DFT results

orthorhombic CaZrO3 in Pnma, Dy on Ca's site | HSE06 (remark: further charges may be stable; 4f levels left out) | E(0/+) - E_VBM: 5.66 eV | E_CBM - E(0/+): 0.00 eV
monoclinic Ga7BN8 in Cm, #8, Si_Ga, Wyckoff site 2a, x = 0.52, y = 0, z = 0.0 | r2SCAN with HSE06 band edges | E(0/+) - E_VBM: 3.37 eV | E_CBM - E(0/+): 0.03 eV